Calculated properties

- Pb3SnCd2Te6 [P3m1]: DFT-LDA density of states within about 0.4 eV of the Fermi level 0.165 states/eV per atom
- In1 Pd2 Tb2 [P4/mbm]: r2SCAN meta-GGA phonon energy below which half of the resistivity at 77 K lies 9.5 meV
- NpCl2F [Cm]: r2SCAN+rVV10 electron density of states mass 11 m_e, effective density of conduction states at 300 K 9.5e+20 per cm³, distance to the next conduction band of its spin 0.03 eV, distance to the conduction bottom of the other spin 0.79 eV, hole density of states mass 16 m_e, effective density of valence states at 300 K 1.6e+21 per cm³
- Bi1 Rb3 Te6 Tm2 [C2/m]: HSE06 hybrid DFT (remark: 4f levels left out) computed band gap 2.74 eV